Calculated properties

* Tb₂Cs₃Br₉ (R3̄c): r2SCAN+rVV10 rms displacement at 298 K (Cs, c) 0.190 Å, rms displacement at 298 K (Cs, perpendicular to c) 0.184 Å, rms displacement at 298 K (Tb, c) 0.146 Å, rms displacement at 298 K (Tb, perpendicular to c) 0.132 Å, rms displacement at 298 K (Br, c) 0.177 Å, rms displacement at 298 K (Br, perpendicular to c) 0.173 Å
* heidornite (Na₂Ca₃B₅O₁₈S₂H₂Cl): r2SCAN meta-GGA rms displacement at 298 K (H, a) 0.144 Å, rms displacement at 298 K (H, b) 0.206 Å, rms displacement at 298 K (H, c) 0.135 Å, rms displacement at 298 K (B, a) 0.069 Å, rms displacement at 298 K (B, b) 0.077 Å, rms displacement at 298 K (B, c) 0.085 Å
* K₂MgC₂O₆ (R3̄m): r2SCAN meta-GGA rms displacement at 298 K (K, c) 0.139 Å, rms displacement at 298 K (K, perpendicular to c) 0.100 Å, rms displacement at 298 K (Mg, c) 0.112 Å, rms displacement at 298 K (Mg, perpendicular to c) 0.081 Å, rms displacement at 298 K (C, c) 0.100 Å, rms displacement at 298 K (C, perpendicular to c) 0.083 Å
* SrGa2Si2O8 (P21/c): r2SCAN meta-GGA rms displacement at 298 K (Sr, a) 0.090 Å, rms displacement at 298 K (Sr, b) 0.085 Å, rms displacement at 298 K (Sr, c) 0.102 Å, rms displacement at 298 K (Ga, a) 0.079 Å, rms displacement at 298 K (Ga, b) 0.075 Å, rms displacement at 298 K (Ga, c) 0.081 Å
* Ho2CuGe4O12 (P-1): r2SCAN meta-GGA rms displacement at 298 K (Ge, a) 0.076 Å, rms displacement at 298 K (Ge, b) 0.076 Å, rms displacement at 298 K (Ge, c) 0.077 Å, rms displacement at 298 K (O, a) 0.104 Å, rms displacement at 298 K (O, b) 0.105 Å, rms displacement at 298 K (O, c) 0.099 Å
* beta-MgSO₄: r2SCAN meta-GGA rms displacement at 298 K (O, a) 0.092 Å, rms displacement at 298 K (O, b) 0.094 Å, rms displacement at 298 K (O, c) 0.093 Å
* Ru-1212 (RuCu₂GdSr₂O₈) (P4/mbm): r2SCAN meta-GGA rms displacement at 298 K (Sr, c) 0.088 Å, rms displacement at 298 K (Sr, perpendicular to c) 0.089 Å, rms displacement at 298 K (Gd, c) 0.070 Å, rms displacement at 298 K (Gd, perpendicular to c) 0.063 Å, rms displacement at 298 K (Cu, c) 0.081 Å, rms displacement at 298 K (Cu, perpendicular to c) 0.056 Å
* ordered Zr₀.₅Ti₀.₅S₃ (Pm): r2SCAN+rVV10 rms displacement at 298 K (S, a) 0.097 Å, rms displacement at 298 K (S, b) 0.102 Å, rms displacement at 298 K (S, c) 0.102 Å